When intermetallic TmPtGa [Pnma, #62] is calculated with r²SCAN, the formation enthalpy is -1.24 eV per atom.

We ran r²SCAN on intermetallic Mo2NiRh [Pmmn, #59] and found that its bulk modulus B0 is 272 GPa.

When intermetallic V2Sn [I4/mmm, #139] ((100)-plane biaxial strain: +2%, cell clamped out of plane) is calculated with HSE06 (remark: without LO-TO splitting), the highest optical phonon frequency at Γ is 284 cm^-1.

We ran r2SCAN+rVV10 on molybdic oxide-II and found that its pressure coefficient of the band gap dE_g/dP is -16.7 meV/GPa, its calculated hydrostatic deformation potential of the gap (dE_g/dlnV) is 0.69 eV, its calculated hydrostatic deformation potential of the lowest direct gap (dE/d ln V) is 1.29 eV and its bulk modulus is 41.3 GPa.

When the lanthanum europium sulfide La2EuS4 [I-42d, #122] is calculated with r²SCAN, the average on-site force constant of La is 112 N/m, the average on-site force constant of Eu is 84 N/m and the average on-site force constant of S is 89 N/m.

We ran r2SCAN+rVV10 and r2SCAN on bismuthyl nitrate (BiO(NO3)) [Aem2, #39] (remark: signs depend on the cell's orientation) and found that its piezoelectric constant d15 is 13.7 pC/N, its piezoelectric constant d24 is 39.1 pC/N, its piezoelectric constant d31 is -5.4 pC/N, its piezoelectric constant d32 is 8.7 pC/N and its piezoelectric constant d33 is 20.4 pC/N.

We ran r2SCAN+rVV10 on intermetallic LaPdBi2 [P4/nmm, #129] and found that its PDOS(EF) of lanthanum 5d orbitals per eV per atom of La is 0.66, its PDOS(EF) of lanthanum 4f orbitals per eV per atom of La is 0.14, its PDOS(EF) of palladium 4d orbitals per eV per atom of Pd is 0.51, its PDOS(EF) of bismuth 6s orbitals per eV per atom of Bi is 0.022 and its PDOS(EF) of bismuth 6p orbitals per eV per atom of Bi is 0.62.

When ZrSn(PO4)2 [C2/m, #12] is calculated with r²SCAN, the ⟨q_Bader⟩(Zr) is 2.80 e, the ⟨q_Bader⟩(Sn) is 1.61 e, the ⟨q_Bader⟩(P) is 3.88 e and the ⟨q_Bader⟩(O) is -1.52 e.

We ran r2SCAN+rVV10 on amorphous As27In15S58 (remark: a learned potential made the glass; this method failed its lab check; its conductivities tend to be low) and found that its 100 K thermal conductivity by the Allen-Feldman (AF) method is 0.171 W/(m·K), its 150 K thermal conductivity by the Allen-Feldman (AF) method is 0.194 W/(m·K), its 200 K thermal conductivity by the Allen-Feldman (AF) method is 0.205 W/(m·K), its 250 K thermal conductivity by the Allen-Feldman (AF) method is 0.212 W/(m·K), its 400 K thermal conductivity by the Allen-Feldman (AF) method is 0.220 W/(m·K) and its 500 K thermal conductivity by the Allen-Feldman (AF) method is 0.222 W/(m·K).

When Rb4Sr2ZrNbO7N [P1, #1] is calculated with r2SCAN+rVV10, the volumetric mass density is 5.07 g/cm3, the formation energy ΔEcp relative to the most competing phases is 55 meV per atom and the atomisation energy per atom is 5.24 eV per atom.

When TlPb2Ta3O10 [P4/mmm] is calculated with r²SCAN, the average volume per atom is 14.8 A^3/atom.

When an erbium substitutional on cadmium in ordered Mg0.25Cd0.75S [P-43m, #215] (at the chemical potential limit most favorable to the defect) is calculated with r2SCAN+rVV10 with HSE06 band edges, the formation energy at the VBM for charge state +1 is -0.93 eV and the formation energy at the VBM for charge state 0 is 1.72 eV.

When the copper americium fluoride CuAmF6 [Fm-3m, #225] is calculated with r2SCAN shifted to the HSE06 gap, the direct optical absorption coefficient α at λ = 589 nm is 0.00 per μm and the photovoltaic efficiency limit of a 0.5 μm film from direct optical transitions is 13.8 %.

We ran HSE06 on the lithium calcium silver bromide LiCa2AgBr6 [R3, #146] (uniaxially strained by +3% along [1-100]) and found that its lowest zone-centre optic mode frequency (negative when imaginary) is 34.14 cm^-1.

We ran r²SCAN on the thallium strontium protactinium oxide Tl3Sr2PaO6 [C2/m, #12] and found that its hull distance is 58 meV per atom, its atomisation energy per atom is 5.18 eV per atom, its volumetric mass density is 8.27 g/cm3 and its ΔEf with SOC is -2.377 eV per atom.

We ran r²SCAN on the calcium aluminum silicide Ca2AlSi [Amm2, #38] and found that its elastic stiffness constant C44 is 27.5 GPa, its elastic stiffness constant C55 is 38.9 GPa and its elastic stiffness constant C66 is 44.2 GPa.

When the sodium samarium thulium sulfide Na3Sm2TmS6 [C2/m, #12] is calculated with r2SCAN shifted to the HSE06 gap, the n(589 nm, E ⊥ ab) is 2.23, the n (E ∥ a, λ = 589 nm) is 2.38 and the n (E ∥ b, λ = 589 nm) is 2.38.

When Li4Cr3Ti3Sn2O16 [Cm, #8] is calculated with r2SCAN+U, the shortest Li–O distance is 1.78 Å, the shortest Ti–O distance is 1.93 Å, the shortest Cr–O distance is 1.95 Å and the shortest Sn–O distance is 2.03 Å.

When C8H18N2NiS2 [Pc] is calculated with r2SCAN+rVV10, the Vzz at the Ni nucleus is -16.5 ×10²¹ V/m², the asymmetry parameter of the electric field gradient at Ni is 0.08, the size of the Ni NMR quadrupolar coupling CQ is 64.6 MHz and the max. NQR freq. (Ni) is 32.3 MHz.

We ran PBEsol on K4IClBr2 [I-4, #82] and found that its static dielectric constant κ is 3.6.

When BaB2O4 [R3c] is calculated with G0W0@r2SCAN, before the exciton, the calculated fundamental gap from G0W0 without electron–hole interaction is 7.88 eV.

When intermetallic VAl4 [Im-3m, #229] is calculated with r2SCAN+SOC, the maximum site-projected spin moment is 0.820 Bohr magnetons and the largest orbital moment magnitude on any atom is 0.002 Bohr magnetons.

When Ru(Se2O5)(SeO4) [Cc, #9] is calculated with r²SCAN, the ratio of bulk to shear moduli (K/G) is 1.80, the longitudinal sound velocity vL is 3.96 km s⁻¹, the shear wave velocity is 2.24 km s⁻¹, the mean sound velocity vm is 2.49 km s⁻¹, the Debye temperature is 300 K and the minimum lattice thermal conductivity is 0.77 W/(m·K).

When a neutral missing palladium atom (6-fold site) in calcium palladium antimonide Ca2Pd3Sb2 [C2/m, #12] (simulation box of 28 atoms) is calculated with HSE06, the electronic DOS in a window of about ±0.4 eV centered on the Fermi energy is 0.333 states/eV per atom.